{"compound": "cubic Be₃HgSe₄", "space_group": "No. 215", "method": "r²SCAN", "unit cell volume (Z = 1) [Å³]": 159.9, "volume per atom [Å³]": 19.99}
{"compound": "tetragonal V₂CuAl", "space_group": "No. 139", "method": "PET-OMAD-S (machine-learned potential)", "cell volume [Å³]": 102.8, "number of atoms in the cell": 8}
{"compound": "rhombohedral Pb₂TeI₂", "space_group": "No. 166", "method": "r2SCAN+rVV10", "cell volume V (hexagonal axes, 15 atoms) [Å³]": 586.4}
{"compound": "hexagonal LiGeP", "space_group": "No. 186", "method": "r²SCAN", "unit cell volume [Å³]": 112.8, "number of formula units Z": 2}
{"compound": "monoclinic ordered Cs₀.₅Li₀.₅GaSCl₂", "space_group": "No. 15", "method": "HSE06", "volume of the unit cell (40 atoms) [Å³]": 1293}
{"compound": "monoclinic Pb₃(BO₃)₂", "space_group": "No. 12", "method": "r2SCAN+rVV10", "unit cell volume (22 atoms) [Å³]": 325.4}
{"compound": "AgCuZnSnTe4", "space_group": "I-4", "method": "r2SCAN+rVV10", "unit-cell volume (16 atoms) [Å³]": 477.9, "volume per atom [Å³]": 29.87}
{"compound": "trigonal TaTi₃Te₈", "space_group": "No. 164", "method": "PBE+D3(BJ)", "conventional cell volume [Å³]": 300.1, "number of atoms in the cell": 12, "volume per atom [Å³]": 25.01}
{"compound": "In2Cu2Sn", "space_group": "C2/c", "method": "PET-MAD-S 1.6 (machine-learned potential)", "unit cell volume (20 atoms) [Å³]": 400.8}
{"compound": "B1 BaTe", "method": "HSEsol", "cell volume [Å³]": 338.0, "number of atoms in the cell": 8}
{"compound": "orthorhombic HfMo₃CN₃", "space_group": "No. 38", "method": "SevenNet-l3i5 (machine-learned potential)", "remark": "doubtful: it relaxed to a cell whose proportions differ from the given one's by over 8%", "cell volume [Å³]": 179.0, "number of atoms in the cell": 16, "volume per atom [Å³]": 11.19}
{"compound": "monoclinic NiRh₂Se₄", "space_group": "No. 12", "method": "r²SCAN", "cell volume V (14 atoms) [Å³]": 257.6}